First-principles data

SiTi₃ [Pm-3n] | DFT (r2SCAN) | mean atomic volume: 15.6 Å³/atom
LaLiO₂ [P4/nmm] | r2SCAN+rVV10 | mean atomic volume: 17.3 Å³/atom
Br₅CsSr₂ [I4/mcm] | r2SCAN+rVV10 | mean atomic volume: 33.8 Å³/atom
AlCaZn [Pnma] | DFT (r2SCAN) | mean atomic volume: 21.4 Å³/atom